Within r²SCAN, Al replacing Hf adjacent to Lu replacing Hf in baddeleyite-type HfO2 is found to have a lowest total energy found for defects 4.54 Å apart minus that of the nearest pair in the -2 charge state of 0.14 eV.
Within r²SCAN, Ge replacing Ga adjacent to Mg replacing Ga in hexagonal GaN is found to have a lowest total energy found for defects 4.5 Å apart minus that of the nearest pair in the 0 charge state of 0.17 eV.